Calculated properties

Cu3PO4 in P-3m1 | r²SCAN | valence-band hole effective mass within the ab plane: 2.5 mₑ | effective hole mass along the crystallographic c axis: 40 mₑ
KTlZn2Cl8 in C2/m | r²SCAN+rVV10 | electric field gradient V$_{zz}$ at Zn: -5.69 ×10²¹ V/m² | EFG asymmetry parameter η at the Zn site: 0.04 | abs(C$_Q$) for Zn: 16.8 MHz | highest nuclear quadrupole resonance frequency of zinc: 5.04 MHz
tetragonal Gd1 H1 S1 in P4/nmm, at 2 GPa | GGA-PBEsol | atomic volume: 15 Å3/atom
monoclinic Br2 I1 In1 in Cm | HSE06+D3 | mean interatomic distance between iodine and its 2 nearest neighbouring atoms: 2.881 Å
tetragonal Mo3 W1 in P4/mmm | r²SCAN (remark: metallic, and in good metals electrons carry most of the heat) | bulk-to-shear modulus ratio: 2.12 | longitudinal sound velocity: 6.11 km/s | shear-wave speed c$_s$: 3.29 km/s | v$_m$: 3.67 km/s | Θ$_D$: 436 K | minimum lattice thermal conductivity: 1.1 W m-1 K-1
cubic Hf1 Mn1 Sb1 in F$\bar{4}$3m | r²SCAN | E$_f$: -0.2 eV per atom
monoclinic strontium aluminate | r²SCAN | C$_{46}$: 2.7 GPa
triclinic As2 Ge1 O7 in P$\bar{1}$, free carriers (electrons) | r²SCAN with spin–orbit coupling | maximum PF/τ at room temperature: 2.8 ×10¹⁰ W/(m K² s) | maximum PF/τ at 600 K: 7.6 ×10¹⁰ W/(m K² s) | maximum PF/τ at 900 K: 14 ×10¹⁰ W/(m K² s)